DFT results

According to r2SCAN, Sc2CO [R-3m] has an onset of interband transitions of 0.46 eV, a solar absorptance αs (opaque) of 66 %, a luminous transmittance of a 10 nm thick film of 44 %, a width of the photon-energy range with hyperbolic dispersion of 0.00 eV and an avg. Im ε_inter for λ from 800 to 2500 nm of 6.8. According to r2SCAN, VFeRuAl [#216] has an onset of interband transitions of 0.67 eV, a solar absorptance αs (opaque) of 38 %, a luminous transmittance of a 10 nm thick film of 5 % and an avg. Im ε_inter for λ from 800 to 2500 nm of 9.1.